First-principles data

1. intermetallic Mg3ZrIr4 (P4/mmm): r2SCAN meta-GGA mean Bader charge on magnesium atoms 1.62 e, mean Bader charge on zirconium atoms 1.77 e, mean Bader charge on iridium atoms -1.66 e
2. intermetallic NbGa (Cmcm): PBEsol+SOC electronic DOS in a window of about ±0.2 eV centered on the Fermi energy 0.270 states/eV per atom
3. TiAl (titanium aluminide) (Pnma): r2SCAN meta-GGA real part of the dielectric constant at a wavelength of 633 nm 3.6, absorptive part ε_2 of the complex permittivity for 633 nm light 21
4. HfGe2O6 (C2/c), holes: r2SCAN + spin-orbit coupling maximum PF/τ at 300 K 9.7 ×10¹⁰ W/(m K² s), maximum PF/τ at 600 K 15 ×10¹⁰ W/(m K² s), maximum PF/τ at 900 K 17 ×10¹⁰ W/(m K² s)
5. Al6Fe4Mg3Pd6Zn (Pmmm): r2SCAN meta-GGA ΔH_f -0.54 eV per atom
6. intermetallic La12PdAuIn4 (P-62m), -0.75% biaxial strain in the (0001) plane: HSE06 hybrid DFT atomic volume 32.2 Å3/atom
7. intermetallic TiRuPtAl (F-43m): DFT-LDA frequency of the lowest Γ-point optical mode (negative values denote imaginary frequencies) 133.7 1/cm
8. PaPo2 (Immm): r2SCAN+rVV10 mean Pa Bader volume 24.3 Å3, mean Po Bader volume 37.9 Å3
9. B2Ba2S6Sr (C2/m), conduction-band electrons: r2SCAN + spin-orbit coupling absolute Seebeck coefficient S(T = 600 K) at doping level N = 1e+18 cm⁻³ -610 uV/K, absolute Seebeck coefficient S(T = 600 K) at doping level N = 1e+19 cm⁻³ -414 uV/K, absolute Seebeck coefficient S(T = 600 K) at doping level N = 1e+20 cm⁻³ -233 uV/K, absolute Seebeck coefficient S(T = 600 K) at doping level N = 1e+21 cm⁻³ -105 uV/K
10. intermetallic Cu2In3 (P-3m1): r2SCAN meta-GGA theoretical electronic band gap 0.00 eV
11. HfSeCl2 (R3m): r2SCAN meta-GGA atomic volume 20.5 Å3/atom
12. barium aluminum germanide Ba2Al3Ge (Pmm2): r2SCAN meta-GGA K_0 43 GPa
13. YOF (yttrium oxyfluoride) (P21/c), Va_O center: r2SCAN with HSE06 band edges (remark: further charges may be stable) 0–0 transition energy for electron capture starting from charge state +2 3.33 eV, relaxation energy for electron capture in charge state +2 1.37 eV, avg. phonon energy (e⁻ capture at q = +2) 46 meV, lower bound on the Huang–Rhys factor S for electron capture in charge state +2 29.6, classical electron capture barrier for charge state +2 0.70 eV, emission peak energy for radiative electron capture in charge state +2 1.96 eV
14. Sc3Ge2 (P4/mbm): r2SCAN meta-GGA modulus of rigidity 57.5 GPa, modulus of elasticity in tension 143 GPa, negative ratio of transverse to axial strain 0.24, D_calc 4.65 g/cm³, bulk modulus 91.4 GPa, Ranganathan–Ostoja-Starzewski anisotropy index 0.67
15. Al4Cu5LiMg3Se16Zn4(1-12) surface (P1): r2SCAN meta-GGA surface energy 0.48 J/m^2
16. B2NiO6V (P-1): r2SCAN+U magnetization M 0.00 μB/atom
17. C14H12O2 (P-1): r2SCAN+rVV10 hole effective mass m_h* at 12° from [100] 5.2 m_0, hole mass along an axis tilted 20° from [01−1] 21 m_0, hole mass along an axis tilted 13° from [1−1−1] 50 m_0
18. AuGeSe3 (C2/m): r2SCAN+rVV10 single-crystal elastic constant C46 2.1 GPa
19. hexagonal perovskite Ba5O15Ta4(10-10) surface, top layer half a layer of O, then Ba2TaO2, from the bulk band edges: r2SCAN meta-GGA surface ionization potential (IP) 5.63 eV
20. Pb2Hg2SSe3 (Cm): r2SCAN meta-GGA (remark: doubtful: it relaxed to a cell whose proportions differ from the given one's by over 8%) theoretical minimum direct band gap 1.053 eV
21. intermetallic Y3Au7Sn3 (P63/m): r2SCAN meta-GGA unscreened intraband plasma energy 3.68 eV, smallest principal Drude plasma energy ħω_p 3.52 eV, energy of the lowest-lying plasmon 12.31 eV, plasmonic FOM (−Re ε/Im ε) at 633 nm 0.23, fraction of incident sunlight absorbed by an opaque specimen 40 %, daylight transmittance of a 10 nm film 24 %
22. EuMnO6Te (P312): HSE06 hybrid DFT theoretical direct band gap 0.96 eV
23. β-gallium(III) oxide, nearest-neighbor Ca_Ga–H_i pair: HSE06 hybrid DFT (remark: shallow levels aren't counted) most positive stable charge state 1 e, most negative stable charge state 0 e
24. As4CsF13 (I-4): r2SCAN meta-GGA cesium electric field gradient (V_zz) -7.17 ×10²¹ V/m², quadrupole asymmetry parameter for cesium 0.00, Cs quadrupolar coupling constant C_Q (absolute value) 0.595 MHz, highest nuclear quadrupole resonance frequency of cesium 0.127 MHz, arsenic electric field gradient (V_zz) -27.0 ×10²¹ V/m², quadrupole asymmetry parameter for arsenic 0.09